Calculated properties

Q: What does DFT-r2SCAN give for the (203) orthorhombic SrCaLaCu₂ZnSi₃ surface (Ama2)?
A: The surface energy γ is 1.09 J/m^2.

Q: What does r²SCAN+rVV10 give for monoclinic Ba₂SrIn₂As₄ (C2/m)?
A: The E_hull is 14 meV/atom, the cohesive energy is 3.72 eV atom⁻¹ and the mass density is 5.51 g/cm³.

Q: What does PET-OMat-S (machine-learned potential) give for triclinic Pb₂HfZrO₆ (P1)?
A: The atomic volume is 14.7 A^3/atom.

Q: What does MPB, on r²SCAN with the gap of HSE06 give for wolframite InTaO₄ (P2/c)?
A: The minimum center-to-center spacing of two waveguides at a wavelength of 633 nm is 1011 nm.

Task: estimate the DFT-HSE06 result for monoclinic TlNi(SO₄)₂ (C2/m).
Answer: theoretical bandgap 0.54 eV

Q: What does r²SCAN + SOC give for orthorhombic SrSnS₃ (Pnma) (remark: The undoped crystal's own electrons and holes change the coefficient by 10 μV/K or more up to 10¹⁸ per cm³ at 900 K, and the second set's often at heavier doping and lower temperature too. Those values hang on the gap, and on giving electrons and holes the same relaxation time. r2SCAN usually makes a gap too narrow. HSE06 gives these bands a gap of 1.61 eV)?
A: The ratio of a-axis electrical conductivity to relaxation time at 600 K without doping is 0.00020 ×10¹⁸ per Ω m s, the ratio of a-axis electrical conductivity to relaxation time at 900 K without doping is 0.012 ×10¹⁸ per Ω m s, the undoped electrical conductivity over relaxation time along the b axis at 600 K is 0.00046 ×10¹⁸ per Ω m s, the undoped electrical conductivity over relaxation time along the b axis at 900 K is 0.028 ×10¹⁸ per Ω m s, the relaxation-time-normalized electrical conductivity of the undoped crystal parallel to the c axis at 600 K is 6.4e-05 ×10¹⁸ per Ω m s and the relaxation-time-normalized electrical conductivity of the undoped crystal parallel to the c axis at 900 K is 0.0036 ×10¹⁸ per Ω m s.

Q: What does DFT-r2SCAN give for monoclinic Pb₂GdTaO₆ (C2/m)?
A: The hole effective mass along b is 0.85 m_e, the mh* (8° from c) is 0.92 m_e and the effective mass of holes at 8° to the bc-plane normal is 1.0 m_e.

Q: What does DFT-PBEsol give for ilmenite-type ZnGeO₃ (R3̄) (+1.2% biaxial strain in the (0001) plane)?
A: The lowest optical-branch frequency at the BZ center (negative for an imaginary mode) is 122.3 1/cm, the relative permittivity εr (electronic contribution, averaged over directions) is 4.553, the long-wavelength index of refraction (isotropic average) is 2.134 and the linear birefringence (e-ray index minus o-ray index) is -0.063.

Q: What does DFT-r2SCAN give for monoclinic BaSi₂O₅?
A: The stiffness matrix element C11 is 126 GPa, the stiffness matrix element C12 is 22.8 GPa, the stiffness matrix element C13 is 37.9 GPa, the stiffness matrix element C22 is 87.0 GPa, the stiffness matrix element C23 is 39.1 GPa and the stiffness matrix element C33 is 104 GPa.

Task: estimate the HISS+SOC result for the (100) surface of Ta3Al2 (P4/mbm) (17.3 Å film).
Answer: electronic DOS in a window of about ±0.2 eV centered on the Fermi energy 0.347 states/eV per atom

Task: estimate the r²SCAN+rVV10 result for AuInS2 (Iba2).
Answer: theoretical bandgap 0.98 eV

Q: What does r²SCAN+rVV10 give for Ti₀.₆₂Nb₀.₂₃La₀.₁Zr₀.₀₅O₂.₀₆ glass (remark: a learned potential made the glass)?
A: The Cahill-Watson-Pohl minimum thermal conductivity at T = 300 K is 1.0 W/m·K, the high-temperature minimum thermal conductivity (Cahill model) is 1.2 W/m·K, the speed of sound (longitudinal) is 5.62 km s⁻¹ and the transverse sound velocity is 2.97 km s⁻¹.

Task: estimate the optB86b-vdW result for tetragonal NbVCo₂Sb₂ (P4̄m2).
Answer: electronic DOS in a window of about ±0.2 eV centered on the Fermi energy 0.955 states/eV per atom, spin polarization ratio near the Fermi energy 88.67 % and maximum spin magnetic moment on a single atom 1.717 μB

Q: What does DFT-r2SCAN give for tetragonal Na3SbS4 (P-421c)?
A: The maximum longitudinal piezoelectric coefficient e33* is 0.39 C/m² and the hydrostatic piezoelectric strain coefficient (magnitude) is 0.0 pC/N.

Q: What does DFT-HSE06 give for the (100) triclinic C₂₂H₃₄Co₂N₂O₂₀ surface (P1̄) (outermost layer O (out of CO), subsurface half a plane of H, CO, O, half a plane of H, H, C (out of CO) and C, from the bulk band edges)?
A: The surface ionization potential (IP) is 6.99 eV.

Q: What does HLE17 give for tetragonal CsAuCl3 perovskite (I4/mmm) (on the r2SCAN+rVV10 structure)?
A: The theoretical direct band gap is 0.44 eV.

Q: What does DFT-r2SCAN give for orthorhombic Sc₆RhGa₅ (Cmmm)?
A: The imaginary part of the dielectric constant due to interband transitions at 3 eV is 15 and the imaginary part of the dielectric constant due to interband transitions at 5 eV is 8.7.

Task: estimate the PET-OMat-S (machine-learned potential) result for Heusler MnCu₂Sb (remark: without LO-TO splitting).
Answer: highest phonon wavenumber at q = 0 (without LO–TO splitting) 153 1/cm

Q: What does DFT (LDA) give for monoclinic In₅Sn₂ (C2/m) (+1.5% uniaxial strain along [100]) (remark: doubtful)?
A: The electronic DOS in a window of about ±0.2 eV centered on the Fermi energy is 0.457 states/eV per atom.

Q: What does MACE-MPA-0 (machine-learned potential) give for tetragonal V₂N (I4₁/amd)?
A: The ΔHf is -0.87 eV atom⁻¹.
As measured, V2N (P-31m) has a formation enthalpy of -264.5 kJ/mol, or -0.9138 eV/atom (298 K).

Task: estimate the PBEsol+SOC result for the (001) surface of TlAt (Fm-3m) (7.0 Å film).
Answer: surface ionization potential (IP) 4.59 eV

Q: What does DFT-r2SCAN give for monoclinic Sr₂SiO₄ (P2₁/m)?
A: The E_hull is 72 meV/atom, the cohesive energy is 6.03 eV atom⁻¹ and the mass density is 4.28 g/cm³.
Experiment gives Sr2SiO4 (orthorhombic, Pnma) a density of 4.5 g/cm³ (298 K).

Q: What does r²SCAN+rVV10 give for monoclinic SrAu₂Bi₃ (C2/m)?
A: The theoretical electronic band gap Eg with SOC included is 0.00 eV.

Task: estimate the DFT-r2SCAN result for hexagonal EuAu₅ (P6/mmm).
Answer: Drude plasma energy ħΩ_p 5.76 eV, Fermi velocity vF (rms) 8.39 ×10⁵ m/s, ρλ 13.5 ×10⁻¹⁶ Ω m², lowest plasma frequency ωp 4.67 eV, plasma frequency along the direction where it is highest 7.48 eV and resistivity–mean free path product along the best axis 8.44 ×10⁻¹⁶ Ω m²